GFN1-xTB (tight binding) predicts that SnSi5C2 [Pmm2] (remark: doubtful: it relaxed to a cell whose proportions differ from the given one's by over 8%) has a volume of the conventional unit cell of 117.9 Å³ and a number of formula units Z of 1.

r²SCAN predicts that cubic Ag2ORb6S [Fm-3m, cubic] has a volume of the conventional unit cell of 1676 Å³ and a number of atoms in the cell of 40.

MACE-MPA-0+D3(BJ) (machine-learned potential) predicts that rhombohedral AlO3Y [R-3, rhombohedral] has a volume of the conventional unit cell (hexagonal axes, 30 atoms) of 340.1 Å³.

r2SCAN+D3(BJ) predicts that Lu2N [R-3m] has a volume of the conventional unit cell (hexagonal axes, Z = 6) of 330.8 Å³.

HISS predicts that tetragonal Ir3SrTi2 [P4/mmm, tetragonal] has a volume of the conventional unit cell of 101.9 Å³ and a number of atoms in the cell of 6.

r2SCAN+D4 predicts that orthorhombic LaNb3O6 [Immm, orthorhombic] has a volume of the conventional unit cell of 510.4 Å³ and a number of formula units Z of 4.

r²SCAN predicts that hexagonal La10O3Si8 [P6/mmm, hexagonal] has a volume of the conventional unit cell (21 atoms) of 488.7 Å³.

PET-MAD-S 1.6 (machine-learned potential) gives trigonal AlBN2 [P3m1, trigonal] a volume of the conventional unit cell (4 atoms) of 32.83 Å³ and a volume per atom of 8.206 Å³.

PBEsol gives D022 Al3Nb a volume of the conventional unit cell (8 atoms) of 125.0 Å³ and a volume per atom of 15.62 Å³.

PBE gives Rh5Ga3 [Pbam] a volume of the conventional unit cell of 225.9 Å³ and a number of atoms in the cell of 16.

PET-OMAD-S (machine-learned potential) gives thortveitite-type In2O7Si2 a volume of the conventional unit cell (22 atoms) of 265.1 Å³.

r2SCAN+rVV10 predicts that rhombohedral Ca3PbSe4 [R-3m, rhombohedral] has a volume of the conventional unit cell (hexagonal axes, 24 atoms) of 639.8 Å³.

HSE06 predicts that triclinic As3Mg2PPbSi [P1, triclinic] has a volume of the conventional unit cell of 203.6 Å³ and a number of formula units Z of 1.

r²SCAN predicts that monoclinic Na5C2H3Cl5 [P2/m, monoclinic] has a volume of the conventional unit cell (Z = 4) of 1041 Å³.

PBE predicts that Cs3BiSbI9 [P3m1] has a volume of the conventional unit cell (14 atoms) of 704.6 Å³.

PET-OMAD-S+D3(BJ) (machine-learned potential) predicts that orthorhombic AlInN2 [Pna21, orthorhombic] has a volume of the conventional unit cell of 200.0 Å³ and a number of formula units Z of 4.

r2SCAN+U gives tetragonal BCuO2 [I-42d, tetragonal] a volume of the conventional unit cell (Z = 4) of 128.8 Å³.

PBE gives orthorhombic Cs2LiO4V [Cmc21, orthorhombic] a volume of the conventional unit cell (Z = 4) of 633.9 Å³.

EAM (force field) gives trigonal AgAl6Ni3 [P-3m1, trigonal] a volume of the conventional unit cell (Z = 2) of 334.2 Å³.

MACE-MPA-0+D3(BJ) (machine-learned potential) gives monoclinic BaO6SrZn4 [C2/m, monoclinic] a volume of the conventional unit cell of 314.4 Å³ and a number of atoms in the cell of 24.

PBE gives orthorhombic Cs2S3 [Cmc21, orthorhombic] a volume of the conventional unit cell (20 atoms) of 737.2 Å³.

PET-OMat-S (machine-learned potential) predicts that Ti [Pm-3n] has a volume of the conventional unit cell of 138.2 Å³, a number of atoms in the cell of 8 and a volume per atom of 17.27 Å³.

r²SCAN predicts that tetragonal Pb2SeTe2Zn [I-4m2, tetragonal] has a volume of the conventional unit cell (Z = 2) of 455.1 Å³ and a volume per atom of 37.92 Å³.

r2SCAN+D3(BJ) predicts that triclinic Cl2P [P-1, triclinic] has a volume of the conventional unit cell of 162.3 Å³ and a number of formula units Z of 2.